Calculated properties

| compound | space group | method | result |
|---|---|---|---|
| Ba2Pd4Zn3In | P-4m2 | r2SCAN meta-GGA | distance to the convex hull 71 meV atom⁻¹; cohesive energy 3.30 eV per atom; density of states at the Fermi energy 0.46 per eV per atom; γ_bare 10.9 mJ/(mol K²); volumetric mass density 7.69 g/cm^3 |
| BaGaSr3 | C2/m, monoclinic | r2SCAN meta-GGA | distance to the convex hull 49 meV atom⁻¹; cohesive energy 2.22 eV per atom; density of states at the Fermi energy 0.58 per eV per atom; γ_bare 6.85 mJ/(mol K²); volumetric mass density 3.38 g/cm^3 |
| YWN3 | P21/m | DFT (PBEsol) | frequency of the lowest Γ-point optical mode (negative values denote imaginary frequencies) 75.46 cm^-1; mean coefficient of linear thermal expansion at T = 300 K 4.867 ppm/K; overall Grueneisen parameter (T = 300 K) 0.650; heat capacity at 300 K under constant pressure 91.95 J/(mol K); 298.15 K entropy 100.40 J/(mol K) |
| CaY6Te8 | Fm-3m | r2SCAN+rVV10, harmonic | upper bound over lower bound of the lowest forbidden phonon frequency range (DFT-r2SCAN, 1 if there is none) 1.07; zero-point energy E_ZP from r2SCAN phonons 21.6 meV atom⁻¹; S_vib(298 K, r2SCAN) 630 J/(mol K) |